RuO2 (ruthenium(IV) oxide) [Pa-3]
functional: DFT-r2SCAN
volume of the unit cell: 113.9 Å³
number of atoms in the cell: 12

Au3La4Pb [Pmm2]
functional: WC
volume of the conventional unit cell: 225.1 Å³
number of formula units Z: 1
volume per atom: 28.14 Å³

AgBr3Cl3Cs2Pb [Fmm2]
functional: DFT (LDA)
volume of the conventional unit cell: 1223 Å³
number of atoms in the cell: 40

AlN9V8 [R-3m]
functional: DFT-r2SCAN
volume of the unit cell (hexagonal axes, 108 atoms): 913.7 Å³

BaLi2SiTe4 [I-42m]
functional: DFT-HSE06
unit cell volume (Z = 2): 505.6 Å³
volume per atom: 31.60 Å³

Pb7CaZr8O24 [Pm-3m]
functional: MACE-MPA-0 (machine-learned potential)
unit cell volume: 593.3 Å³
number of formula units Z: 1
volume per atom: 14.83 Å³

Ge2MoSi2W [Cmmm]
functional: PET-OMAD-S (machine-learned potential)
volume of the conventional unit cell (12 atoms): 169.2 Å³
volume per atom: 14.10 Å³

ErCo6Sn4Ge2 [P6/mmm]
functional: DFT-PBE
cell volume (13 atoms): 200.1 Å³